First-principles data

LiCoAsO4 (Pnma) / r2SCAN+U / shear modulus G: 48.1 GPa / Young's modulus E: 123 GPa / Poisson's ratio (μ): 0.28 / ρ: 4.45 g/cm3 / bulk modulus B: 93.1 GPa / universal anisotropic index: 0.27
Nb4ZnC2As (P-6m2, #187) / r²SCAN / shear modulus G: 114 GPa / Young's modulus E: 284 GPa / Poisson's ratio (μ): 0.24 / ρ: 7.70 g/cm3 / bulk modulus B: 181 GPa / universal anisotropic index: 0.18
CeNi (Cmcm, #63) / r²SCAN / shear modulus G: 14 GPa / Young's modulus E: 40 GPa
K3Na3Sc2In4O12 (C2/m, #12) / r²SCAN / shear modulus G: 61 GPa / Young's modulus E: 154 GPa
3R-calcium digermanide (R-3m, #166) / r²SCAN / shear modulus G: 45.6 GPa / Young's modulus E: 108 GPa / Poisson's ratio (μ): 0.19 / ρ: 4.29 g/cm3 / bulk modulus B: 57.2 GPa / universal anisotropic index: 0.06
Hf2ZnN (Cmcm, #63) / r²SCAN / shear modulus G: 108 GPa / Young's modulus E: 265 GPa
Pb4Zr3TiO12 (Pm) / r²SCAN / shear modulus G: 52.3 GPa / Young's modulus E: 138 GPa / Poisson's ratio (μ): 0.32 / ρ: 7.84 g/cm3 / bulk modulus B: 123 GPa / universal anisotropic index: 0.87
Ti6NiAs2 (P-62m, #189) / r²SCAN / shear modulus G: 85.5 GPa / Young's modulus E: 215 GPa / Poisson's ratio (μ): 0.26 / ρ: 5.89 g/cm3 / bulk modulus B: 148 GPa / universal anisotropic index: 0.20